r²SCAN run on ScRbF4 [Cmcm] finished: unit cell volume (Z = 4) = 425.0 Å³
r2SCAN+rVV10 run on Sn2MoTe5 [P312] finished: unit cell volume = 974.1 Å³, number of formula units Z = 4
HSE06 run on ZnGeN2 [P3m1] finished: unit cell volume = 40.68 Å³, number of atoms in the cell = 4
r²SCAN run on CoYSi2 [Cmcm] finished: unit cell volume = 255.4 Å³, number of atoms in the cell = 16
PBE run on In [Im-3m] finished: unit cell volume = 55.54 Å³, number of atoms in the cell = 2
r2SCAN+rVV10 run on Pt2V2Se5Te3 [P3m1] finished: unit cell volume = 275.6 Å³, number of formula units Z = 1
GFN1-xTB (tight binding) run on Al3Ga3As5P [P3m1] finished: unit cell volume (Z = 1) = 271.5 Å³, volume per atom = 22.62 Å³
r²SCAN run on VNbY2O8 [I-4] finished: unit cell volume (24 atoms) = 291.1 Å³
PBEsol run on SnAl2MgO6 [R3] finished: unit cell volume (hexagonal axes, Z = 3) = 293.0 Å³
HISS run on AgCuFr2S3O [Cm] finished: unit cell volume = 546.8 Å³, number of atoms in the cell = 16
GFN1-xTB (tight binding) run on Al2In3P5 [Cm] finished: unit cell volume = 489.2 Å³, number of formula units Z = 2
r²SCAN run on AlFe2MnNb2 [Cmcm] finished: unit cell volume = 333.1 Å³, number of formula units Z = 4
rev-vdW-DF2 run on WLi2S4 [I-42m] finished: unit cell volume = 338.0 Å³, number of atoms in the cell = 14
r²SCAN run on Pd2PSb2I [P2_1] finished: unit cell volume (Z = 2) = 269.9 Å³
PBEsol run on In5AgY6 [Cmmm] finished: unit cell volume (Z = 2) = 603.4 Å³
rev-vdW-DF2 run on GeSb2Se4 [R3m] finished: unit cell volume (hexagonal axes) = 547.2 Å³, number of formula units Z = 3, volume per atom = 26.06 Å³
PBE+U run on Ga3CoEu8 [P6_3mc] finished: unit cell volume = 767.5 Å³, number of formula units Z = 2
r2SCAN+U run on Al2Ni2O5 [P-1] finished: unit cell volume = 677.5 Å³, number of formula units Z = 8, volume per atom = 9.410 Å³
LDA run on CdZnSe2 [Pmc21] finished: unit cell volume = 192.7 Å³, number of formula units Z = 2
PBEsol run on PdSrSb [I4_1md] finished: unit cell volume (12 atoms) = 315.9 Å³
PET-OMat-S (machine-learned potential) run on AlAgNi [Cmcm] finished: unit cell volume (Z = 4) = 174.6 Å³
r2SCAN+rVV10 run on AlLiS2 [Pna2_1] finished: unit cell volume = 314.2 Å³, number of formula units Z = 4
r²SCAN run on Cd7MoAs16 [I222] finished: unit cell volume (Z = 2) = 1213 Å³, volume per atom = 25.28 Å³
HSE06+D3 run on HgCl2 [P-3m1] (remark: doubtful: two programs disagree under rev-vdW-DF2) finished: unit cell volume = 79.16 Å³, number of formula units Z = 1, volume per atom = 26.39 Å³
r²SCAN run on Pb3Sn3C4Ge2 [Pmm2] finished: unit cell volume = 255.1 Å³, number of atoms in the cell = 12, volume per atom = 21.26 Å³
r²SCAN run on GePb5C2 [R3m] finished: unit cell volume (hexagonal axes, 24 atoms) = 613.4 Å³, volume per atom = 25.56 Å³
PBE run on NbHfTiN3 [P3m1] finished: unit cell volume (Z = 1) = 64.40 Å³
r²SCAN run on Sn2PdLa [P2_1/m] finished: unit cell volume (Z = 2) = 202.9 Å³, volume per atom = 25.36 Å³
HSE12s run on AlNiZnHf [P6_3mc] finished: unit cell volume (Z = 2) = 122.3 Å³, volume per atom = 15.29 Å³
r2SCAN+rVV10 run on In2CuAgSe4 [I-4] finished: unit cell volume (16 atoms) = 413.6 Å³
r2SCAN+rVV10 run on Bi12TaO20 [I23] finished: unit cell volume = 1070 Å³, number of formula units Z = 2
PBEsol run on ZnSe [P6_3/mmc] finished: unit cell volume (Z = 2) = 73.81 Å³